Task: estimate the the bands' velocities (r2SCAN, with PBEsol's spin-orbit correction) result for β-tungsten monoboride (space group Cmcm).
Answer: plasma energy in r2SCAN, with any correction for spin-orbit coupling 7.21 eV